DFT results

compound	symmetry	functional	remark	result
Sc2HfMn	P4/mmm	r2SCAN meta-GGA	doubtful: it relaxed to a cell whose proportions differ from the given one's by over 8%	unit-cell volume 85.86 Å³; number of atoms in the cell 4; volume per atom 21.46 Å³
ordered Zn0.5Hg0.5S	P3m1	DFT-LDA	-	unit-cell volume 85.53 Å³; number of atoms in the cell 4
TaNbN2	C2/m	DFT (PBEsol)	-	unit-cell volume 166.9 Å³; number of atoms in the cell 16; volume per atom 10.43 Å³
TaNbN	Cm	r2SCAN meta-GGA	-	unit-cell volume 241.1 Å³; number of formula units Z 6; volume per atom 13.40 Å³
LiGaSeS	I212121	HSE06 hybrid DFT	-	unit-cell volume 346.1 Å³; number of formula units Z 4
Co3GaC	Pm-3m	SOGGA	-	unit-cell volume 49.71 Å³; number of atoms in the cell 5
AlGaTe2	P4/mmm	MS2	-	unit-cell volume 95.96 Å³; number of formula units Z 1
HfLu	P-6m2	DFT (PBE)	-	unit-cell volume 50.43 Å³; number of formula units Z 1
LaAl3C3	P63/mmc	SevenNet-0 (machine-learned potential)	-	unit-cell volume 188.0 Å³; number of formula units Z 2
w-InN	-	DFT (PBE)	-	unit-cell volume (Z = 2) 65.31 Å³
LaMgPd4	F-43m	r2SCAN meta-GGA	-	unit-cell volume (Z = 4) 446.9 Å³
MoReS4	P-3m1	rev-vdW-DF2	-	unit-cell volume 211.9 Å³; number of formula units Z 2
NiPt2Cu3	Pmmm	OFR2	-	unit-cell volume 75.38 Å³; number of atoms in the cell 6
SnCl2	P-3m1	r²SCAN+rVV10	-	unit-cell volume 88.80 Å³; number of formula units Z 1; volume per atom 29.60 Å³
CoFe	C2/m	MEAM (force field)	-	unit-cell volume (Z = 8) 183.8 Å³
Al6P4SbAs	Cm	DFT (PBEsol)	-	unit-cell volume (Z = 2) 531.2 Å³; volume per atom 22.13 Å³